Simulation summary

Crystal; Space group; Case; Functional; Result
NaGe2VO6; C2/c, no. 15; (100) surface plane, a half layer of NaV termination above O; r²SCAN+U; γ_surf 1.10 J/m²
Fe3Co8Ga5; R-3m, no. 166; -; DFT (r2SCAN); "3d orbital population per Fe atom (occupied states) 6.6; E_F-referenced center of mass of the occupied Fe 3d partial DOS -3.24 eV; 3d orbital population per Co atom (occupied states) 7.9; E_F-referenced center of mass of the occupied Co 3d partial DOS -2.04 eV; 4s orbital population per Ga atom (occupied states) 1.2; E_F-referenced center of mass of the occupied Ga 4s partial DOS -7.73 eV"
c-boron nitride; -; S_N-S_N complex; hybrid DFT (HSE06); "(2+/0) defect level above the top of the valence band 5.14 eV; (2+/0) defect level below the bottom of the conduction band 0.65 eV"
RbAgBeBr4; P2_1/m, no. 11; -; r²SCAN+rVV10; valence-band separation E_v1 − E_v2 0.16 eV